Computed values

DFT-r2SCAN run on Cr4GaAlC2 (P-6m2) finished: elastic constant (C11) = 331 GPa, elastic constant (C12) = 67.7 GPa, elastic constant (C13) = 89.9 GPa, elastic constant (C33) = 336 GPa, elastic constant (C44) = 127 GPa
DFT-r2SCAN run on ScMg2Pd3 (Cmmm) finished: field gradient Vzz (Sc) = 1.07 ×10²¹ V/m², field gradient's asymmetry (Sc) = 0.26, quadrupole coupling size (Sc) = 5.69 MHz, highest NQR line (Sc) = 1.21 MHz